Calculated properties

GGA-PBEsol gives C1 Mg1 Ni3 in Pm-3m a unit-cell volume of 53.65 Å³, a number of atoms in the cell of 5 and a volume per atom of 10.73 Å³.